Computed values

At the PET-OMat-S (machine-learned potential) level, Co4CP (Fddd) shows a unit cell volume of 493.4 Å³ and a number of atoms in the cell of 48.

According to r2SCAN+rVV10, CdB3O3(OH)5·H2O (P-1) has a unit cell volume of 329.2 Å³ and a number of atoms in the cell of 40.

According to PBEsol, TaP (tantalum phosphide) (I4_1md) has a unit cell volume of 124.0 Å³ and a number of formula units Z of 4.

At the r²SCAN level, the nickel iron gallium oxide NiFeGaO4 (Imma) shows a unit cell volume (Z = 4) of 284.5 Å³.